Task: estimate the r2SCAN result for Y2AsSe (I41/amd).
Answer: volume-normalised absorption cross-section of a small spherical particle in water over 400–700 nm 8.0 μm²/μm³ and volume-normalised absorption cross-section of a small spherical particle in water over 700–1350 nm 28 μm²/μm³

Q: What does BEEF-vdW give for Pd3Si (Pnma, No. 62)?
A: The formation enthalpy is -0.57 eV per atom.
In experiments on it, the formation enthalpy is -253 kJ/mol (298 K).

Task: estimate the r²SCAN+rVV10 result for the ZnCN2(110) (I-42d)/AgScO2(0001) (R-3m) interface.
Answer: W_sep 0.71 J/m^2, minimum interfacial distance 2.16 Å and interface dipole Δ 0.07 eV

Task: estimate the r²SCAN+rVV10 with HSE06 band edges result for SnSe on MoSi2N4 (remark: this method failed a lab check: barrier for holes).
Answer: VBO (MoSi2N4 − SnSe) -1.370 eV

Task: estimate the r²SCAN+rVV10 result for La3ScTe4 (Cmmm) (remark: metallic, and in good metals electrons carry most of the heat).
Answer: ratio of bulk to shear moduli (K/G) 2.58, longitudinal wave velocity 3.84 km/s, v_t 1.94 km/s, mean sound velocity v_m 2.17 km/s, θ_Debye 205 K and κ_ph,min 0.43 W/(m K)

Task: estimate the r2SCAN result for NaCuHfSe3 (Pnma, No. 62).
Answer: hull distance 0.0 meV/atom, cohesive energy 4.38 eV per atom, density 6.24 g cm⁻³ and formation enthalpy with spin-orbit coupling -1.228 eV per atom

Task: estimate the r²SCAN+rVV10 result for MnSb7As24Te48 (Cm, No. 8).
Answer: volume 31.0 A^3/atom

Q: What does HSE06 give for RbFe2Te3 (Cmcm, No. 63)?
A: The theoretical E_gap is 1.35 eV.

Q: What does r2SCAN give for Sc3Zr5N8 (R-3m)?
A: The EFG V_zz (Sc) is 0.18 ×10²¹ V/m², the (V_xx − V_yy)/V_zz at the Sc site is 0.80, the Sc NQCC (absolute value) is 0.975 MHz and the highest Sc NQR frequency is 0.195 MHz.

Task: estimate the PBEsol+DMFT at 600 K with U = 4.7 eV result for Mg3IrO6 (R3, No. 146) (u: 4.7, double counting: following, bands: pbesol, kelvin: 600).
Answer: proportion of states on the magnetic ions at the poorer edge of the DMFT band gap, defined as 0 if the gap is absent or set by a broad band 44 %

Task: estimate the HSE06 result for HgCdTe2(100) (P-4m2) [zincblende (110)] covered by CdTe(110) (F-43m), lattice match 2 (remark: not checked against measurements).
Answer: VBO (CdTe − HgCdTe2) -0.22 eV and CBO (CdTe − HgCdTe2) 0.63 eV

Q: What does HSE06 give for Fr2MoF5 (P4/mmm)?
A: The size of the largest magnetic moment inside any molybdenum atomic sphere is 1.72 μ_B.